Calculated properties

trigonal VMnCAs (P-3m1, no. 164)
functional: r2SCAN meta-GGA
energy above hull: 192 meV/atom
cohesive energy: 4.93 eV/atom
states at Fermi level: 0.35 per eV per atom
unenhanced Sommerfeld coefficient: 3.28 mJ/(mol K²)
density: 6.76 g/cm³

orthorhombic CaVSe3 (Pnma, no. 62)
functional: PBEsol+DMFT
electronic heat capacity coefficient γ: 34.955 mJ/(mol K²)

tetragonal La2RhGa12 (P4/nbm, no. 125)
functional: r2SCAN meta-GGA
energy above hull: 3 meV/atom
cohesive energy: 3.68 eV/atom
states at Fermi level: 0.18 per eV per atom
unenhanced Sommerfeld coefficient: 6.5 mJ/(mol K²)
density: 6.93 g/cm³

cubic PdHg (P213, no. 198)
functional: r2SCAN meta-GGA
energy above hull: 74 meV/atom
cohesive energy: 2.43 eV/atom
states at Fermi level: 0.41 per eV per atom
unenhanced Sommerfeld coefficient: 1.94 mJ/(mol K²)
density: 14.08 g/cm³
formation energy with spin-orbit coupling: -0.180 eV/atom
expt.: PdHg (P4/mmm): formation enthalpy -11.3 kcal/mol, or -0.245 eV/atom; PdHg (potarite, P4/mmm): density 15.03 g/cm³

Sr4YbF10 (I4/mmm)
functional: r2SCAN meta-GGA
energy above hull: 5 meV/atom
cohesive energy: 5.39 eV/atom
states at Fermi level: 0.14 per eV per atom
unenhanced Sommerfeld coefficient: 5.0 mJ/(mol K²)
density: 5.01 g/cm³
formation energy with spin-orbit coupling: -4.184 eV/atom

cubic Nd3S4 (I-43d, no. 220)
functional: r2SCAN, quasi-harmonic to first order, at constant pressure, with the electrons' part, if any
heat capacity at constant pressure at 300 K by r2SCAN: 177.1 J/(mol K)

La2PtCu3 (Fmmm)
functional: r2SCAN meta-GGA
energy above hull: 26 meV/atom
cohesive energy: 4.71 eV/atom
states at Fermi level: 0.78 per eV per atom
unenhanced Sommerfeld coefficient: 11.10 mJ/(mol K²)
density: 8.71 g/cm³
formation energy with spin-orbit coupling: -0.501 eV/atom

La2Rh4AsP3 (P-4m2)
functional: r2SCAN meta-GGA
energy above hull: 71 meV/atom
cohesive energy: 5.43 eV/atom
states at Fermi level: 0.54 per eV per atom
unenhanced Sommerfeld coefficient: 12.6 mJ/(mol K²)
density: 8.19 g/cm³

tetragonal LaAg12 (I4/mmm, no. 139)
functional: r2SCAN meta-GGA
energy above hull: 24 meV/atom
cohesive energy: 3.02 eV/atom
states at Fermi level: 0.31 per eV per atom
unenhanced Sommerfeld coefficient: 9.4 mJ/(mol K²)
density: 9.53 g/cm³

orthorhombic Ra2Pd2Au (Cmmm, no. 65)
functional: r2SCAN, harmonic, at constant volume
harmonic heat capacity at 298 K by r2SCAN: 123.5 J/(mol K)

hexagonal CoPt5 (P-62m, no. 189)
functional: PBEsol+DMFT
electronic heat capacity coefficient γ: 75.66 mJ/(mol K²)

SrNiCu (P-6m2)
functional: r2SCAN meta-GGA
energy above hull: 107 meV/atom
cohesive energy: 3.40 eV/atom
states at Fermi level: 0.51 per eV per atom
unenhanced Sommerfeld coefficient: 3.60 mJ/(mol K²)
density: 5.58 g/cm³

orthorhombic BaPdPuSe3 (Cmcm, no. 63)
functional: r2SCAN+rVV10
energy above hull: 0.0 meV/atom
cohesive energy: 4.77 eV/atom
states at Fermi level: 0.35 per eV per atom
unenhanced Sommerfeld coefficient: 4.98 mJ/(mol K²)
density: 7.77 g/cm³
formation energy with spin-orbit coupling: -1.688 eV/atom

HfCoAs (F-43m)
functional: r2SCAN meta-GGA
vibrational entropy (50 K): 5.7 J/(mol K)
vibrational entropy (100 K): 24.9 J/(mol K)
vibrational entropy (200 K): 62.4 J/(mol K)
vibrational entropy (298 K): 89.1 J/(mol K)
vibrational entropy (600 K): 139.2 J/(mol K)
vibrational entropy (1000 K): 177.0 J/(mol K)

CSi9 (I-4)
functional: PET-OMAD-S (machine-learned potential)
lowest optical phonon at the zone centre (negative if imaginary): 171.7 cm⁻¹
mean linear thermal expansion coefficient at 300 K: 2.980 10⁻⁶/K
mean Grüneisen parameter at 300 K: 0.517
heat capacity at constant pressure at 300 K: 190.9 J/(mol K)
entropy at 298.15 K: 176.9 J/(mol K)

hexagonal CuNiSn (P-62m, no. 189)
functional: PBEsol+DMFT
electronic heat capacity coefficient γ: 4.299 mJ/(mol K²)

tetragonal ScRhIn5 (P4/mmm, no. 123), -0.5% [100] uniaxial strain
functional: PBEsol+DMFT
electronic heat capacity coefficient γ: 5.558 mJ/(mol K²)

monoclinic Y2CoGe3 (Cm, no. 8)
functional: r2SCAN meta-GGA
energy above hull: 120 meV/atom
cohesive energy: 4.72 eV/atom
states at Fermi level: 0.49 per eV per atom
unenhanced Sommerfeld coefficient: 6.96 mJ/(mol K²)
density: 6.58 g/cm³

trigonal Nb3WCr8 (P3m1, no. 156)
functional: r2SCAN meta-GGA
energy above hull: 210 meV/atom
cohesive energy: 4.40 eV/atom
states at Fermi level: 0.95 per eV per atom
unenhanced Sommerfeld coefficient: 26.9 mJ/(mol K²)
density: 8.93 g/cm³
formation energy with spin-orbit coupling: 0.201 eV/atom

monoclinic YP5 (P21/m, no. 11)
functional: first-order quasi-harmonic phonons in HSE06 (with r2SCAN's k-mesh correction)
mean linear thermal expansion at 300 K by HSE06: 5.8 10⁻⁶/K
mean linear thermal expansion from 300 to 1000 K by HSE06: 6.5 10⁻⁶/K
mean Grüneisen parameter at 300 K by HSE06: 0.68
thermal pressure coefficient at 300 K by HSE06: 1.17 MPa/K
Reuss bulk modulus at 300 K by HSE06: 66.5 GPa
heat capacity at constant pressure at 300 K by HSE06: 126.0 J/(mol K)

monoclinic ScHf2TaC4 (P2/m, no. 10)
functional: r2SCAN meta-GGA
energy above hull: 22 meV/atom
cohesive energy: 7.83 eV/atom
states at Fermi level: 0.13 per eV per atom
unenhanced Sommerfeld coefficient: 2.40 mJ/(mol K²)
density: 10.86 g/cm³
formation energy with spin-orbit coupling: -0.935 eV/atom

orthorhombic Ta3Ru3AgAl (Pmm2, no. 25)
functional: PBEsol+DMFT
electronic heat capacity coefficient γ: 18.640 mJ/(mol K²)

tetragonal MgGa2Ge (P4/mmm, no. 123)
functional: r2SCAN meta-GGA
energy above hull: 171 meV/atom
cohesive energy: 2.78 eV/atom
states at Fermi level: 0.37 per eV per atom
unenhanced Sommerfeld coefficient: 3.52 mJ/(mol K²)
density: 5.43 g/cm³

tetragonal TiTc2Ru2Si3 (I-42d, no. 122)
functional: a learned potential, harmonic, at constant volume, without any electrons' part, on a structure that the potential relaxed and DFT didn't
harmonic heat capacity at 298 K by a learned potential: 177.6 J/(mol K)

monoclinic BiInS2 (P2, no. 3)
functional: r2SCAN+rVV10
energy above hull: 49 meV/atom
cohesive energy: 3.37 eV/atom
states at Fermi level: 0.13 per eV per atom
unenhanced Sommerfeld coefficient: 1.20 mJ/(mol K²)
density: 6.44 g/cm³
formation energy with spin-orbit coupling: -0.523 eV/atom

trigonal BaSiTeO6 (P312, no. 149)
functional: r2SCAN+rVV10, harmonic
ratio of the lowest phonon gap's upper edge to its lower (1 if there is no gap) by r2SCAN: 1.08
zero-point energy by r2SCAN: 79.5 meV per atom
vibrational entropy at 298 K by r2SCAN: 153.9 J/(mol K)

orthorhombic CaAl2S4 (Pnma, no. 62)
functional: r2SCAN meta-GGA
vibrational entropy (50 K): 10.5 J/(mol K)
vibrational entropy (100 K): 43.4 J/(mol K)
vibrational entropy (200 K): 115.5 J/(mol K)
vibrational entropy (298 K): 172.2 J/(mol K)
vibrational entropy (600 K): 284.9 J/(mol K)
vibrational entropy (1000 K): 372.4 J/(mol K)

Mg2NiO3 (P-3m1)
functional: r2SCAN+U
vibrational entropy (50 K): 1.2 J/(mol K)
vibrational entropy (100 K): 11.4 J/(mol K)
vibrational entropy (200 K): 50.4 J/(mol K)
vibrational entropy (298 K): 90.6 J/(mol K)
vibrational entropy (600 K): 180.0 J/(mol K)
vibrational entropy (1000 K): 253.2 J/(mol K)

tetragonal Ni3RhAl4 (P4/mmm, no. 123)
functional: r2SCAN meta-GGA
vibrational entropy (50 K): 9.6 J/(mol K)
vibrational entropy (100 K): 48.0 J/(mol K)
vibrational entropy (200 K): 134.4 J/(mol K)
vibrational entropy (298 K): 200.8 J/(mol K)
vibrational entropy (600 K): 332.0 J/(mol K)
vibrational entropy (1000 K): 432.0 J/(mol K)

cubic TiPtCuIn (F-43m, no. 216), lattice fixed to that of TiNiCuIn
functional: PBEsol+DMFT
electronic heat capacity coefficient γ: 4.208 mJ/(mol K²)

orthorhombic Y6Co3Ni (Pmn21, no. 31), double counting: fixed, bands: pbesol, kelvin: 600
functional: PBEsol+DMFT at 600 K with a fixed double counting
magnetic ions' share of the states at the poorer edge of the gap by DMFT, taken as 0 if there is no gap or a wide band sets it: 0.00 %
electronic heat capacity coefficient by DMFT: 30 mJ/(mol K²)

monoclinic ScZrTe3 (C2/m, no. 12)
functional: r2SCAN+rVV10
energy above hull: 76 meV/atom
cohesive energy: 4.73 eV/atom
states at Fermi level: 0.49 per eV per atom
unenhanced Sommerfeld coefficient: 5.85 mJ/(mol K²)
density: 6.00 g/cm³
formation energy with spin-orbit coupling: -1.176 eV/atom